Ca2MgNi2 in Immm, #71
functional: r2SCAN
formation energy relative to the convex hull: 39 meV/atom
E_coh per atom: 3.12 eV per atom
electronic DOS g(EF): 0.48 per eV per atom
band-structure Sommerfeld coefficient γ_band: 5.70 mJ/(mol K²)
ρ: 3.53 g/cm^3

VNi3Rh in Cm, #8
functional: r2SCAN
formation energy relative to the convex hull: 65 meV/atom
E_coh per atom: 4.98 eV per atom
electronic DOS g(EF): 1.12 per eV per atom
band-structure Sommerfeld coefficient γ_band: 13.20 mJ/(mol K²)
ρ: 9.43 g/cm^3